Simulation summary

Sc2Hf5Zr4 (C2/m) | r²SCAN | mean atoms-in-molecules (AIM) basin volume for Sc 13.6 Å³ | mean atoms-in-molecules (AIM) basin volume for Hf 26.0 Å³ | mean atoms-in-molecules (AIM) basin volume for Zr 24.0 Å³
tetragonal GdMo4C4 (I4/m) | r²SCAN | mean atoms-in-molecules (AIM) basin volume for Gd 14.8 Å³ | mean atoms-in-molecules (AIM) basin volume for Mo 13.7 Å³ | mean atoms-in-molecules (AIM) basin volume for C 11.2 Å³